Simulation summary

## CdI2-type SnSe2, atomically thin sheet, 2-layer
PBE+D3(BJ) results
cleavage energy: 0.37 J/m2

## ordered AlAs0.5Sb0.5 [No. 115], biaxially strained by +2% in the (001) plane, cell otherwise fixed
GGA-PBEsol results
lowest zone-centre optic mode frequency (negative when imaginary): 79.90 cm-1

## Sb2 Se1 Te2, atomically thin sheet, double layer, interlayer rotation 180°, Se at the Te top site
SevenNet-l3i5+D3(BJ) (machine-learned potential) results
binding energy per unit area between the two layers: 0.210 J/m2

## zinc-blende CdS [No. 216]
GW (G₀W₀@PBE) results
calculated band gap: 1.93 eV
experiment: band gap 2.5 eV (β, zincblende)

## TiTaCN [P4/mmm]
GGA-PBEsol results
formation enthalpy: -1.19 eV atom⁻¹

## Cl1 N1 Sn1 [No. 59]
r2SCAN meta-GGA results
remark: or more
largest principal effective mass of holes: 50 m_0

## C2 Si1 Ta1 [No. 115]
GGA-PBEsol results
formation enthalpy: 0.21 eV atom⁻¹

## Nb4Hg [I4/mmm]
PBEsol with the coupling to phonons results
Sommerfeld coefficient: 27.98 mJ/(mol K²)

## chalcopyrite-type ZnSnSb2, element: Sb
a learned potential, harmonic, on a structure that the potential relaxed and DFT didn't results
frequency of the softest zone-centre optic mode with a machine-learning interatomic potential (negative when imaginary): 46 cm-1
MLIP highest zone-center phonon frequency without the non-analytical correction: 211 cm-1
MLIP-predicted frequency of the softest cell-doubling mode (negative for an unstable mode): 36 cm-1
largest imaginary phonon frequency from a machine-learning potential (given as negative, 0 if none): 0 cm-1
phonon ω_max (MLIP): 218 cm-1
average vibrational frequency calculated with a machine-learned force field: 131 cm-1

## Cl1 Cs2 N1 O2 [No. 26]
HSE06+D3 results
magnetic moment per atom: 0.00 μB per atom

## F1 N1 Si1 [No. 29]
the Bethe-Salpeter equation (on r2SCAN's bands) results
BSE binding energy of the lowest singlet exciton: 0.994 eV
exciton singlet–triplet splitting: 231.5 meV

## SrAcAlGeO6 [F-43m]
HSE06 hybrid DFT results
calculated direct gap Eg^dir: 4.92 eV
mass density: 7.55 g/cm³
energy above the convex hull of competing phases: 49 meV/atom

## rock-salt LaSb
GGA-PBEsol results
near-Fermi-level density of states (DOS, window half-width ≈ 0.2 eV): 0.156 states/eV per atom
mean magnitude of the group velocity on the Fermi surface: 5.184 10⁵ m/s
G_Hill: 31.06 GPa
polycrystalline Young's modulus (Hill): 78.94 GPa
C11: 144.1 GPa
C12: 14.01 GPa

## Ag2 B1 Ga1 Se4 [No. 7]
r2SCAN meta-GGA results
high-frequency dielectric constant: 7.86

## Ca1 Ge1 Li2 O4 [No. 31]
G0W0 with spin-orbit coupling results
calculated band gap: 7.20 eV

## ordered Mg2.5Hg0.5Ga1.5Al0.5 [No. 99]
r2SCAN meta-GGA results
mass density: 4.87 g/cm³
energy above the convex hull of competing phases: 70 meV/atom
cohesive energy: 2.21 eV atom⁻¹
electronic DOS g(EF): 0.33 per eV per atom

## As2 Ba1 In2 [No. 10]
r2SCAN+rVV10 results
magnetic moment per atom: 0.00 μB per atom

## ordered Hf0.5Zr0.5 [No. 65]
PET-OMAD-S (machine-learned potential) results
lowest zone-centre optic mode frequency (negative when imaginary): -66.04 cm-1

## Ti [No. 191]
WC results
near-Fermi-level density of states (DOS, window half-width ≈ 0.2 eV): 0.971 states/eV per atom
mean magnitude of the group velocity on the Fermi surface: 2.299 10⁵ m/s

## Bi2 Hg1 Pb5 [No. 47]
r2SCAN+rVV10 results
V/N: 30.1 Å³ per atom

## NbWS4 [P21/c], at 5 GPa
GGA-PBEsol results
V/N: 16.9 Å³ per atom

## Cs4 Sn5 [No. 79]
HSE06 hybrid DFT results
calculated direct gap Eg^dir: 1.03 eV

## Ge1 S2 [No. 137], atomically thin sheet, 4-layer
DFT-LDA results
cleavage energy: 0.27 J/m2

## Sc1 Si3 Zr2 [No. 63]
GGA-PBE results
mass density: 4.84 g/cm³
energy above the convex hull of competing phases: 8 meV/atom
cohesive energy: 5.93 eV atom⁻¹
electronic DOS g(EF): 0.49 per eV per atom